Task: estimate the PW91 result for cubic ZrPtGe [#216].
Answer: bulk modulus K 144 GPa